Calculated properties

At the PET-OMat-S (machine-learned potential) level, cubic magnesium titanium oxide (MgTi₂O₄) [Fd3̄m, #227] shows a volume of the unit cell (56 atoms) of 625.2 Å³. According to r2SCAN, monoclinic Ba₆PtGeP [C2, #5] has a volume of the unit cell (Z = 2) of 901.6 Å³. According to r2SCAN, tetragonal vanadium nickel phosphide (VNi₅P) [P4/mmm, #123] has a volume of the unit cell of 79.31 Å³ and a number of atoms in the cell of 7. According to optB88-vdW, monoclinic W₄SeS₃Te₄ [Pm, #6] has a volume of the unit cell of 275.9 Å³ and a number of formula units Z of 1. According to sX-LDA, A-type Y2O3 [P-3m1] has a volume of the unit cell (5 atoms) of 63.95 Å³. At the WC level, beta-quartz SiO₂ shows a volume of the unit cell (9 atoms) of 123.5 Å³. At the r2SCAN+rVV10+SOC level, tetragonal Ta-Nb-Cu-Al compound TaNbCu₃Al₃ [P4mm, #99] shows a volume of the unit cell of 116.2 Å³ and a number of atoms in the cell of 8. According to TPSS, cubic lead chromium oxide (PbCrO₃) [Pm3̄m, #221] (remark: not the ground state) has a volume of the unit cell (Z = 1) of 56.83 Å³ and a volume per atom of 11.37 Å³. At the r2SCAN level, tetragonal Ca-Pt-Ag-Al compound Ca₂Pt₃AgAl₄ [P4̄m2, #115] shows a volume of the unit cell of 190.8 Å³ and a number of atoms in the cell of 10. At the LAK level, rock-salt RbCl shows a volume of the unit cell of 281.9 Å³ and a number of formula units Z of 4. At the r2SCAN level, trigonal Rb₃Bi(PO₄)₂ [P3̄m1, #164] shows a volume of the unit cell of 235.9 Å³ and a number of formula units Z of 1. At the r2SCAN level, Fe8VS8 [Fm-3m] shows a volume of the unit cell of 1170 Å³ and a number of formula units Z of 4.